CoBe2B in No. 62 / DFT (r2SCAN) / magnetic moment: 0.00 Bohr magnetons per atom
L12 CoNi3, double counting: fixed, bands: pbesol, kelvin: 600 / PBEsol+DMFT at 600 K with a fixed double counting / share of the density of states projected onto magnetic ions at the poorer gap edge in dynamical mean-field theory (0 if there is no gap or a wide band sets it): 0.00 %